Computed values

| Compound | Space group | System | Method | Remark | Result |
|---|---|---|---|---|---|
| GdSBr | P4/nmm | - | DFT-HSE06 | - | calculated energy band gap 1.48 eV |
| Cd3Hg2S4Te | #44 | - | N12 | - | lowest zone-center optical phonon frequency (negative if imaginary) 27.09 cm-1 |
| BaYAuTeSe2 | Cmcm | - | r2SCAN+SOC | The undoped crystal's own electrons and holes change the coefficient by 10 μV/K or more up to 10¹⁸ per cm³ at 900 K, and the second set's often at heavier doping and lower temperature too. Those values hang on the gap, and on giving electrons and holes the same relaxation time. r2SCAN usually makes a gap too narrow. HSE06 gives these bands a gap of 1.43 eV | undoped Seebeck coefficient at 600 K in the density-of-states scattering model 425 uV/K; undoped Seebeck coefficient at 900 K in the density-of-states scattering model 236 uV/K |
| film of Ta2Ni on ZnS(110) | - | - | r2SCAN with HSE06 band edges | this method failed its lab check | Schottky barrier height for electrons 0.74 eV; Schottky barrier height for holes 2.62 eV |
| PtCrSbO6 | #102 | absolute temperature 300 K | r2SCAN+U | - | ω at 50% κph accumulation 92 cm-1; ω at 90% κph accumulation 166 cm-1 |
| Ga2AlAsSe3 | #8 | - | r2SCAN+rVV10 and r2SCAN | - | position of the strongest Raman peak 119 cm-1; % of total integrated Raman intensity in the dominant peak 32; absolute Raman scattering efficiency of the strongest line 1900 ×10⁻⁹ per cm per sr; total Raman scattering efficiency 6100 ×10⁻⁹ per cm per sr; directionally averaged high-frequency permittivity 7.32 |
| NiPtIrO6 | P-31c | (10-12) surface, ending in 2 O over 2 O and PtIr | DFT-r2SCAN | - | half the trace of the surface stress tensor (tensile positive) 1.5 N/m |
| K2MnAuBr6 | #87 | - | r2SCAN+U+rVV10 | - | mh* (ab plane) 1.9 m₀; c-axis hole mass mh,c 0.32 m₀ |
| FeSi-type RuSi | #198 | point defect Ga_Si, at the chemical potential limit most favorable to the defect | r2SCAN with HSE06 band edges | - | formation energy in the 0 charge state with the Fermi level at the valence band maximum 0.70 eV; formation energy in the -1 charge state with the Fermi level at the valence band maximum 0.71 eV |
| MgCd2NpO6 | P21/c | - | DFT-r2SCAN | - | E_hull 0.0 meV atom⁻¹; atomization energy per atom 4.87 eV per atom; calculated density 7.85 g/cm3; formation energy with SOC -2.369 eV per atom |
| TaW2Se4S2 | R3m | - | r2SCAN+rVV10 | - | D(EF) 0.26 per eV per atom |
| AgAu4Bi | #216 | - | DFT-r2SCAN | - | reflectance trough wavelength 460 nm; dip reflectance 46 % |
| C32H34N4O10 | #2 | - | r2SCAN+rVV10 | - | E_hull 179 meV atom⁻¹; atomization energy per atom 4.98 eV per atom; calculated density 1.47 g/cm3 |
| TaZr2SiC4 | #156 | at p = 4.5 GPa | PET-OMat-S (machine-learned potential) | without LO-TO splitting | top zone-centre optical mode 793 cm-1 |
| La3In2Al4 | C2/m | - | DFT-r2SCAN | - | V/N 27.0 Å³/atom |
| CsCeMnTe3 | #63 | - | r2SCAN+rVV10 | - | electron density-of-states effective mass 16 m₀; effective density of states in the conduction band at 300 K 1.6e+21 cm^-3; energy difference from the first conduction band to the next with the same spin 0.00 eV; valence-band density-of-states effective mass 27 m₀; effective density of states in the valence band at 300 K 3.5e+21 cm^-3; energy separation to the next valence band of the same spin 0.00 eV |
| Ba2MgSnS5 | Cmc21 | - | r2SCAN+rVV10 shifted to the HSE06 gap | - | na(589 nm) 2.51; refractive index n along [010] at λ = 589 nm 2.32; refractive index nc at 589 nm 2.60 |
| NaBaYCl6 | #163 | - | r2SCAN+rVV10 | - | Vzz(Na) 0.06 ×10²¹ V/m²; EFG asymmetry parameter η at the Na site 0.00; Na quadrupolar coupling constant CQ (absolute value) 0.151 MHz; highest Na NQR frequency 0.076 MHz; Vzz(Ba) 0.38 ×10²¹ V/m²; EFG asymmetry parameter η at the Ba site 0.00 |
| NiCuIn4 | I4/mcm | - | DFT-r2SCAN | - | n(In 5p) per atom summed over filled states 2.1; In 5p-band center vs. EF (occupied states) -3.71 eV |
| Heusler Co2TiGa | - | - | DFT-r2SCAN | - | position of the strongest Raman peak 232 cm-1 |
| LiMn3C | Pm-3m | - | SevenNet-l3i5 (machine-learned potential) | without LO-TO splitting | top zone-centre optical mode 902 cm-1 |
| tetragonal Cu2S | - | - | DFT-HSE06 | - | optical permittivity ε_opt 8.95; index of refraction 2.99; refractive index anisotropy (Δn) 0.074; normal-incidence reflectance below the band gap 0.249; electronic polarisability 7.57 Å³ per formula unit |
| Li3Zn2SbO6 | #12 | - | DFT-r2SCAN | - | n(O 2p) per atom summed over filled states 5.2; occupied O 2p band center relative to the valence band maximum -2.55 eV |
| TlSbO3 | P6322 | - | r2SCAN+rVV10 | - | n(Tl 6s) per atom summed over filled states 1.7; occupied Tl 6s band center relative to the valence band maximum -3.20 eV; n(Tl 6p) per atom summed over filled states 0.7; occupied Tl 6p band center relative to the valence band maximum -3.12 eV; n(Sb 5s) per atom summed over filled states 0.7; occupied Sb 5s band center relative to the valence band maximum -8.80 eV |
| AuSiAs | R3m | +3% uniaxial strain along [11-20] | optB88-vdW | - | V/N 23.9 Å³/atom |
| La2Ir4RhGe3 | #21 | point defect Fe_Ir (site 1 of 3), 1 in every 12 substituted | DFT-HSE06 | - | density of states within about 0.4 eV of the Fermi energy 0.412 states/eV per atom |
| La2Pd4Cu3 | #64 | - | DFT-r2SCAN | - | colour parameter L* 78; a* coordinate in CIELAB color space 2; b* coordinate in CIELAB colour space 2; CIE 1976 a,b chroma 3 |
| TiNb3O6 | #148 | (11-20)-oriented surface, O termination above O (out of NbO2), NbO (out of NbO2) and NbO, from the bulk band edges | r2SCAN+U | - | surface ionization energy 5.25 eV |
| BaCaMg2Rh | P4/mmm | - | DFT-r2SCAN | - | n(Ba 5p) per atom summed over filled states 6.0; Ba 5p-band center vs. EF (occupied states) -14.48 eV; n(Rh 4d) per atom summed over filled states 9.1; Rh 4d-band center vs. EF (occupied states) -2.03 eV |
| Sr2MgPtO6 | #148 | - | DFT-r2SCAN | - | optical reflectivity R at 450 nm 7 %; optical reflectivity R at 550 nm 6 %; optical reflectivity R at 633 nm 9 %; optical reflectivity R at 650 nm 11 % |
| Y2RhSi3 | #194 | (0001)-oriented surface, Rh termination above 6 Si | DFT-r2SCAN | - | vacuum work function 5.21 eV |
| Sr2Sn(Se4)(OH)6·6H2O | #2 | - | DFT-HSE06 | - | calculated energy band gap 1.47 eV |